## Ge7Si (P-43m)
r²SCAN results
cell volume: 179.4 Å³
number of formula units Z: 1

## BeAu₂Br₄ (I-42m)
HSE results
unit-cell volume (Z = 2): 410.1 Å³